DFT results

LaPdSi₂ [No. 63], +2.25% biaxial strain in the (001) plane, other dimensions held / hybrid DFT (HSE06) (remark: doubtful: the k-mesh, or the interpolation on it, may be too coarse) / DOS within ~0.2 eV of EF: 0.355 states/eV per atom
Ta₂Nb₂Ni₅ [No. 71] / SCAN+rVV10 / DOS within ~0.2 eV of EF: 0.921 states/eV per atom
NbMo [P4/nmm], (100) surface, 4.5 Å film / hybrid DFT (HSE06) / DOS within ~0.2 eV of EF: 0.849 states/eV per atom
AgCu2SbTe4 [I-42m], +1.5% biaxial strain in the (110) plane, other dimensions held / r2SCAN+D3(BJ) / DOS within ~0.2 eV of EF: 0.180 states/eV per atom / E_strain: 4.738 meV/atom / half-trace of the in-plane stress tensor (compression negative): 1.695 GPa
HfCo₆Zn₅, (010)-oriented slab, about 12 Å thick ({110} on the underlying cubic axes), with In for the outermost Zn / DFT (PBEsol) / DOS within ~0.2 eV of EF: 1.177 states/eV per atom
Y₄AgIn [No. 123] / DFT (LDA) / DOS within ~0.2 eV of EF: 1.254 states/eV per atom
NaFeP [No. 129], (101)-oriented surface, 9.8 Å film / hybrid DFT (HSE06) / DOS within ~0.2 eV of EF: 0.155 states/eV per atom / spin polarization near EF: 29.81 % / largest atomic spin magnetic moment: 3.184 μ_B
MoP₂ [No. 12] / hybrid DFT (HSE06) / DOS within ~0.2 eV of EF: 0.122 states/eV per atom / Voigt–Reuss–Hill shear modulus: 137.0 GPa / VRH Young's modulus: 335.9 GPa / VRH Poisson's ratio: 0.226 / longitudinal sound speed in the polycrystalline material: 7.948 km/s / polycrystalline shear wave velocity: 4.731 km/s
Y₂Au₃Zn [No. 166] / N12 / DOS within ~0.2 eV of EF: 0.667 states/eV per atom
La₅IrGa₂ [No. 55], (100)-oriented surface, 7.9 Å film / DFT (r2SCAN) / DOS within ~0.2 eV of EF: 1.032 states/eV per atom
Ca₅Zn₄Ga [No. 123], (101)-oriented surface, 10.6 Å film / DFT (LDA) / DOS within ~0.2 eV of EF: 0.606 states/eV per atom
Sc₄RhCu₂In [No. 166], +4.5% shear strain between [0001] and [1-100] / r2SCAN-L / DOS within ~0.2 eV of EF: 0.660 states/eV per atom
HgBiSb [No. 12] / WC / DOS within ~0.2 eV of EF: 0.350 states/eV per atom
Ir₂CoNi [No. 12], +1.5% uniaxial strain along [100] / hybrid DFT (HSE06) / DOS within ~0.2 eV of EF: 0.415 states/eV per atom / spin polarization near EF: -23.54 % / largest atomic spin magnetic moment: 2.391 μ_B / E_strain: 3.910 meV/atom / uniaxial stress (+ tensile, − compressive): 6.152 GPa
NiAgIn₄ [No. 123] / hybrid DFT (HSE06) / DOS within ~0.2 eV of EF: 0.301 states/eV per atom
VIr2Zn [P4/mmm], at 4 GPa / DFT (r2SCAN) / DOS within ~0.2 eV of EF: 0.712 states/eV per atom / mean carrier speed at the Fermi energy: 5.128 10⁵ m/s